Bi2Si2O7 (space group C2/m), Sn substituting for Si, 1 in 6 by r²SCAN → theoretical widest gap near the Fermi level 2.529 eV, theoretical gap between filled and empty levels 2.529 eV
CuZn2AlTe4 (space group Aem2, #39) by r2SCAN0 → theoretical band gap 2.76 eV
Co8Cu (001) (space group I4/mmm, #139), 7.0 Å thick layer by HSE (remark: doubtful: the cells may be in different spin or electronic states, so their differences needn't come from the stated change) → net magnetic moment 1.74 μB/atom
SnO2(110) (P4_2/mnm) covered by Sr3SiO5(101) (P4/ncc) by r2SCAN+rVV10 → work of separation 1.69 J/m², shortest distance across 1.96 Å, interface dipole -1.85 eV
orthorhombic BaF2 (space group Pnma, #62) by r²SCAN → elastic constant (C11) 86.4 GPa, elastic constant (C12) 38.6 GPa, elastic constant (C13) 44.8 GPa, elastic constant (C22) 91.2 GPa, elastic constant (C23) 48.4 GPa, elastic constant (C33) 110 GPa
HfTaZr2Ge2 (space group P4mm, #99) by GGA-PBEsol → bulk modulus 144 GPa
Rb3Tl3CdBr8 (space group R-3m, #166) by r2SCAN+rVV10 → field gradient Vzz (Rb) 2.86 ×10²¹ V/m², field gradient's asymmetry (Rb) 0.60, quadrupole coupling size (Rb) 9.24 MHz, highest NQR line (Rb) 4.90 MHz, field gradient Vzz (Tl) 5.89 ×10²¹ V/m², field gradient's asymmetry (Tl) 0.70
monolayer SbI3 stacked on monolayer HfSSe by r2SCAN+rVV10 → binding energy 11.2 meV/Å², spacing 3.60 Å, interface dipole -0.0797 eV
Cs3In2I5Br2 (space group I4/mmm, #139) by r2SCAN+rVV10 → quadrupole coupling size (Br) 116 MHz, highest NQR line (Br) 57.8 MHz
ZnGaN2 (space group P3m1, #156) by r²SCAN → formation energy -0.29 eV/atom
LaYZn2As2O2 (space group P4mm, #99), C_{As}, Wyckoff 1b, (x, y, z) = (0.5, 0.5, 0.8) by HSE → transition level above valence band (0/-1) 0.01 eV, transition level below conduction band (0/-1) 1.56 eV
RbTl2PbBr5 (space group Immm) by r2SCAN+rVV10 → electrons per atom (filled shells, Rb 4p) 6.0, band centre from the valence band top (filled shells, Rb 4p) -11.00 eV, electrons per atom (filled shells, Tl 6s) 2.0, band centre from the valence band top (filled shells, Tl 6s) -4.15 eV, electrons per atom (filled shells, Tl 6p) 0.8, electrons per atom (filled shells, Pb 6s) 1.9
ScZrRu (space group C2/m, #12) by r²SCAN → field gradient Vzz (Sc) -4.80 ×10²¹ V/m², field gradient's asymmetry (Sc) 1, quadrupole coupling size (Sc) 25.5 MHz, highest NQR line (Sc) 4.89 MHz, field gradient Vzz (Zr) -6.00 ×10²¹ V/m², field gradient's asymmetry (Zr) 0.70
CaCuO2 (space group P4/mmm), (001) surface, ending in half a plane of CuO2 over Ca by r²SCAN → outer atoms move out from slab middle (Cu) -0.02 Å, outer atoms move out from slab middle (O) -0.33 Å
MgRh3C (space group Pm-3m, #221) by r²SCAN → permittivity at 633 nm (ε1) 3.9, permittivity at 633 nm (ε2) 32
RbBiCr4O14 (space group P21/c), Pb on Bi's site by HSE → transition level above valence band (+1/-1) 1.24 eV, transition level below conduction band (+1/-1) 2.19 eV